compound	symmetry	functional	magnetic moment [μB per formula unit]
Y3Ni2	Cmmm	DFT-r2SCAN	0.6
AgGeTeO6	C2/c	DFT-r2SCAN	0.00